[r²SCAN with HSE06 band edges] CdZn4Se5 (space group I-4m2), interstitial Se, in the growth that favours it most: E_form (E_F at midgap) = 1.62 eV
[r²SCAN with HSE06 band edges] Ta2RuPtSn2 (space group No. 122), V_{Pt} center, in the growth that favours it most (remark: further charges may be stable): E_form (E_F at midgap) = 2.74 eV
[r²SCAN+rVV10 with HSE06 band edges] ordered CdTe0.875Se0.125 (space group No. 216), H_{i} center, in the growth that favours it most: E_form (E_F at midgap) = 1.66 eV
[r²SCAN with HSE06 band edges] Mg2GeO4 (space group Pnma), O vacancy, site 8d at 0.16 0.52 0.27, in the growth that favours it most (remark: further charges may be stable): E_form (E_F at midgap) = 1.49 eV
[r²SCAN+rVV10 with HSE06 band edges] ordered Mg0.5Zn0.5Te (space group No. 122), Zn_{Te} center, in the growth that favours it most: E_form (E_F at midgap) = 2.90 eV
[r²SCAN with HSE06 band edges] Ge(TeO3)2 (space group No. 14), H_{i} center, in the growth that favours it most: E_form (E_F at midgap) = 0.81 eV
[r²SCAN+rVV10 with HSE06 band edges] barium hexafluoroarsenate (space group No. 1), As_{i} center, in the growth that favours it most (remark: further charges may be stable): E_form (E_F at midgap) = 1.53 eV
[r²SCAN with HSE06 band edges] Mg2C (space group Fm-3m), Ni on Mg's site, in the growth that favours it most (remark: further charges may be stable): E_form (E_F at midgap) = 2.04 eV
[r²SCAN+rVV10 with HSE06 band edges] Ag2HgSnSe4 (space group No. 31), Sr_{Ag} center, in the growth that favours it most: E_form (E_F at midgap) = 0.78 eV
[r²SCAN with HSE06 band edges] Pb3GeO5 (space group P21), F on O's site, site 2a at 0.12 0.69 0.89, in the growth that favours it most: E_form (E_F at midgap) = -0.04 eV
[r²SCAN with HSE06 band edges] YCuSe2 (space group No. 10), H_{i} center, in the growth that favours it most (remark: further charges may be stable): E_form (E_F at midgap) = 1.94 eV
[r²SCAN with HSE06 band edges] In6MoO12 (space group R-3), Mg on In's site, in the growth that favours it most: E_form (E_F at midgap) = 1.22 eV
[r²SCAN with HSE06 band edges] ordered MgSe0.2S0.8 (space group No. 139), S_{Se} center, in the growth that favours it most (remark: Its formation energy is below zero at every Fermi level, so either the crystal takes up this defect in bulk, or a competing phase that would limit it isn't listed): E_form (E_F at midgap) = -0.12 eV
[r²SCAN with HSE06 band edges] double perovskite Ba2MgMoO6, V_{O} center, in the growth that favours it most (remark: further charges may be stable): E_form (E_F at midgap) = -1.45 eV
[r²SCAN+rVV10 with HSE06 band edges] ordered Mg0.25Cd0.75S (space group No. 215), V_{S} center, in the growth that favours it most: E_form (E_F at midgap) = 1.57 eV
[r²SCAN with HSE06 band edges] AgZn2AlSe4 (space group No. 121), Zn_{Al} center, in the growth that favours it most: E_form (E_F at midgap) = 0.19 eV